Cs1 Ga3 Te3 Th3 [C2/m, no. 12] by r²SCAN+rVV10 → cell volume 1321 Å³, number of atoms in the cell 40
Mo1 Re1 Se4 [P-6m2, no. 187] by rev-vdW-DF2 → unit cell volume (Z = 1) 121.6 Å³
TiO2 [P3221] by PBE → unit cell volume 181.3 Å³, number of atoms in the cell 9
S4 Sr1 Y2 [P2/m, no. 10] by WC → volume of the unit cell 183.1 Å³, number of atoms in the cell 7
Ca4AlGa3As4O4 [Cm] by r2SCAN → unit-cell volume 600.9 Å³, number of formula units Z 2, volume per atom 18.78 Å³
HgCd4SSe4 [R3m] by HSE12s → unit cell volume (hexagonal axes) 848.3 Å³, number of formula units Z 3
CdGeP2 chalcopyrite by HSE06 → unit cell volume (16 atoms) 359.5 Å³
Co3InSnS2 [R-3m] by r2SCAN → cell volume (hexagonal axes) 323.2 Å³, number of formula units Z 3